Calculations on HoAu2 (I4/mmm, tetragonal) with DFT (r2SCAN) yield a unit cell volume of 122.6 Å³ and a number of atoms in the cell of 6.
Calculations on Mo2RuNi (Pmm2, orthorhombic) with MACE-MPA-0 (machine-learned potential) yield a unit cell volume of 55.95 Å³ and a number of formula units Z of 1.
With r2SCAN+D4, we obtain for Bi2Pt2AuTe4 (P-3m1) a unit cell volume (Z = 1) of 232.1 Å³ and a volume per atom of 25.79 Å³.
With vdW-DF3-opt2, we obtain for tetragonal FeTe a unit cell volume (4 atoms) of 84.00 Å³.
Calculations on ScTi3Co8 (R3m, rhombohedral) with DFT (r2SCAN) yield a unit cell volume (hexagonal axes, Z = 3) of 436.8 Å³.
Calculations on WAu5 (Cmmm, orthorhombic) with r2SCAN+rVV10 yield a unit cell volume of 203.5 Å³ and a number of formula units Z of 2.
Calculations on Cd8SeTe7 (Pmm2, orthorhombic) with DFT (r2SCAN) yield a volume of the conventional unit cell of 550.5 Å³ and a number of formula units Z of 1.
Calculations on SrPdZn2 (R-3m, rhombohedral) with DFT (r2SCAN) yield a unit-cell volume (hexagonal axes) of 267.2 Å³ and a number of atoms in the cell of 12.
Calculations on CuIrS2 (C2/m, monoclinic) with DFT (r2SCAN) yield a cell volume V of 266.9 Å³ and a number of atoms in the cell of 16.
Calculations on fcc Ac with DFT (PBEsol) yield a conventional cell volume (4 atoms) of 168.8 Å³ and a volume per atom of 42.20 Å³.
Calculations on Ce2CuO4 (I4/mmm, tetragonal) with DFT (r2SCAN) yield a volume of the conventional unit cell of 186.9 Å³ and a number of atoms in the cell of 14.
Calculations on tetragonal CsAuBr3 perovskite (I4/mmm, tetragonal) with DFT (LDA) yield a conventional cell volume (Z = 4) of 591.7 Å³.
With DFT (PBEsol), we obtain for Pb4Te3Se (Pm-3m, cubic) a volume of the conventional unit cell of 256.1 Å³ and a number of formula units Z of 1.
With r2SCAN+rVV10, we obtain for Pd4Te3 (R-3m) a conventional cell volume (hexagonal axes) of 428.4 Å³ and a number of formula units Z of 3.
Calculations on C11H11Fe2NO7S2 (P-1, triclinic) with r2SCAN+rVV10 yield a unit-cell volume (68 atoms) of 773.2 Å³.
With DFT (PBEsol), we obtain for Zr2N2O (I4/mmm, tetragonal) a conventional cell volume of 175.3 Å³ and a number of atoms in the cell of 10.
Calculations on CsLaCdSe3 (Cmcm, orthorhombic) with r2SCAN+rVV10 yield a unit cell volume of 801.4 Å³ and a number of atoms in the cell of 24.
With DFT (r2SCAN), we obtain for CsH3Cu2S2O10 (C2/m, monoclinic) a cell volume of 451.7 Å³ and a number of formula units Z of 2.
Calculations on NiAuIn4 (P4/mmm) with DFT (r2SCAN) yield a unit cell volume of 128.8 Å³, a number of formula units Z of 1 and a volume per atom of 21.47 Å³.
With r2SCANh, we obtain for Cu6B24S13 (F23, cubic) a unit cell volume (Z = 4) of 2362 Å³.
With r2SCAN0, we obtain for EuAuSb (P63/mmc, hexagonal) a volume of the unit cell (Z = 2) of 164.2 Å³.
With hybrid DFT (HSE06), we obtain for BaBe2N2 (I4/mcm, tetragonal) a unit cell volume of 266.2 Å³, a number of formula units Z of 4 and a volume per atom of 13.31 Å³.
With DFT (r2SCAN), we obtain for Li3Ga(BO3)2 (P-1, triclinic) a unit cell volume (Z = 2) of 232.6 Å³ and a volume per atom of 9.690 Å³.
Calculations on Li3Ag2F4 (R-3m, rhombohedral) with DFT (r2SCAN) yield a unit-cell volume (hexagonal axes, 27 atoms) of 276.5 Å³.
With EAM (force field), we obtain for Zr3TaPt4Pd8 (I4/mmm, tetragonal) a unit-cell volume (Z = 2) of 540.4 Å³.
Calculations on Ge3C (P-4m2, tetragonal) with GFN1-xTB (tight binding) yield a cell volume (4 atoms) of 73.11 Å³ and a volume per atom of 18.28 Å³.
Calculations on Ag2HgSnS2Te2 (C2, monoclinic) with DFT (r2SCAN) yield a unit cell volume of 461.7 Å³ and a number of formula units Z of 2.
With PET-OMAD-S (machine-learned potential), we obtain for HfScCo4Si4 (Cmmm) a unit cell volume (20 atoms) of 261.8 Å³ and a volume per atom of 13.09 Å³.
With PBE+U, we obtain for Li2CrO2F (C2/m, monoclinic) a unit cell volume (24 atoms) of 215.0 Å³.
Calculations on C10H16N6S (P-1, triclinic) with r2SCAN+rVV10 yield a cell volume of 577.5 Å³ and a number of formula units Z of 2.
With PET-MAD-S 1.6 (machine-learned potential), we obtain for Tl2Se3 (C2/c, monoclinic) a unit cell volume of 571.9 Å³, a number of formula units Z of 4 and a volume per atom of 28.59 Å³.
Calculations on GaP (I-4m2, tetragonal) with GFN1-xTB (tight binding) yield a volume of the conventional unit cell (Z = 2) of 73.25 Å³.